crystal, symmetry, case, method, remark, result
orthorhombic LaCuMg2S4, "Cmcm, No. 63", -, r2SCAN with spin–orbit coupling, -, "undoped Seebeck coefficient (a, 900 K) -346 μV/K; undoped Seebeck coefficient (b, 900 K) -484 μV/K"
orthorhombic Sr2ZnS3, "Pnma, No. 62", S self-interstitial, r2SCAN with HSE06 band edges, -, unpaired electrons (charge +2) 0.00; unpaired electrons (charge +1) 1; unpaired electrons (charge 0) 0.00; unpaired electrons (charge -2) 0.00
SrMg2Sb2, P-3m1, "C on Sb's site, in the growth that favours it most", r2SCAN+rVV10 with HSE06 band edges, -, formation energy with Fermi level in mid gap 2.34 eV
AgCu3Ta4O12, Im-3, -, r2SCAN shifted to the HSE06 gap, -, refractive index at long wavelengths 2.78; electronic permittivity 7.71; refractive index at 589 nm 2.63; onset of direct absorption at 1 per μm 1.33 eV; computed onset above band gap 0.08 eV; onset of direct absorption at 10 per μm 1.59 eV
monoclinic FeHCl4, "P2_1/m, No. 11", -, r2SCAN+U+rVV10, -, Neel temperature 59 K; mean field temperature 204 K; Curie Weiss temperature -207 K; magnon bandwidth 21 meV; fastest magnon speed 11 km/s
solid solution of potassium in tungsten at a temperature of 700 K, -, -, DFT (r2SCAN), -, free energy of segregation to grain boundaries -2.588 eV; segregation energy at the deepest site -3.403 eV; volume added per dissolved atom 5.230 Å³
triclinic KPr(SO4)2, "P-1, No. 2", -, DFT (r2SCAN), without LO-TO splitting, top optical phonon 1227 cm-1
tetragonal NaCeSe4, "P4/nbm, No. 125", -, r2SCAN+rVV10 shifted to the HSE06 gap, -, refractive index at long wavelengths 2.62; electronic permittivity 6.85; refractive index at 589 nm 3.31; birefringence at long wavelengths 0.538; birefringence at 589 nm 1.088; onset of direct absorption at 1 per μm 2.12 eV